DFT results

compound & space group & method & result \\
\hline
NbGe & P2_13, #198 & DFT (r2SCAN) & unit cell volume (8 atoms) 135.5 Å³; volume per atom 16.94 Å³ \\
KScZr2O6 & Amm2, #38 & SevenNet-l3i5 (machine-learned potential) & unit cell volume (Z = 2) 292.4 Å³ \\
Y2BiPS2 & P-4m2 & DFT (PBEsol) & unit cell volume 128.8 Å³; number of formula units Z 1 \\
Zr2VSb & P4/mmm, #123 & SOGGA & unit cell volume (4 atoms) 77.14 Å³ \\
cubic perovskite rubidium manganese trifluoride & - & CHGNet 0.3.0+D3(BJ) (machine-learned potential) & unit cell volume 78.05 Å³; number of formula units Z 1 \\
TlIn3Se4 & I422, #97 & r2SCAN+rVV10 & unit cell volume 441.8 Å³; number of atoms in the cell 16 \\
InAl2Sb3 & P3m1 & WC & unit cell volume (6 atoms) 185.5 Å³ \\
Se2I & C2/m, #12 & r2SCAN+D3(BJ) & unit cell volume (12 atoms) 375.7 Å³ \\
Li2NbH7 & Amm2, #38 & DFT (r2SCAN) & unit cell volume (40 atoms) 370.0 Å³; volume per atom 9.250 Å³ \\
ZrCo2Ga Heusler alloy & - & SOGGA & unit cell volume 211.9 Å³; number of atoms in the cell 16 \\
IrPtSn4 & P4/mmm & SG4 & unit cell volume (Z = 1) 129.9 Å³; volume per atom 21.64 Å³ \\
Ag3Ni3Sn2 & P4mm & DFT (PBEsol) & unit cell volume 121.9 Å³; number of atoms in the cell 8 \\